Computed values

When CaSeO3 (#14) is calculated with DFT-r2SCAN, the static k value is 8.8.

When V2O5 (#135) is calculated with r2SCAN+U, the static k value is 24.9. As measured, V2O5 (Pmmn) has a static permittivity of 13.8.

When CsKRb2Ag4Te4 (I4mm) is calculated with r2SCAN+D4, the static k value is 11.4.

When Al2CO (#166) is calculated with DFT-PBEsol (remark: doubtful), the static k value is 15.1.

We ran DFT-PBEsol on ordered Ba0.5Sr0.5Te (#166) (uniaxial [11-20] strain of +1.5%) and found that its static k value is 12.3.

We ran r2SCAN and PBEsol+U on V5TlS8 (#8) and found that its static k value is 29.9.

We ran r2SCANh on wolframite-type MoMgO4 and found that its static k value is 14.2. Measurements on MoMgO4 (C2/m) find a static permittivity of 7.07 (ceramic, microwave frequency).

We ran DFT-r2SCAN on B6O (Cmcm) and found that its static k value is 6.3.

When AlZnAsS (#29) is calculated with r2SCANh, the static k value is 9.3.

When Ca3Al2As4 (C2/c) is calculated with DFT-PBEsol (remark: doubtful), the static k value is 19.3.

When LaSrON (#160) is calculated with DFT-r2SCAN, the static k value is 39.1.

When HfZrSn2O8 (Immm) is calculated with DFT-PBEsol, the static k value is 18.9.

We ran DFT-r2SCAN on Sn2PO4Cl (#40) and found that its static k value is 23.9.

When K2SiAs2 (#72) is calculated with r2SCAN and r2SCAN+rVV10, the static k value is 9.3.

We ran revPBE+D3 on paraelectric SbSI (Pnma) and found that its static k value is 49.0. Measurements on SbSI (phase not stated) find a static permittivity of 2000 (273 K, at 100 kHz).

When SnMg2GeN4 (#31) is calculated with DFT-PBEsol, the static k value is 9.9.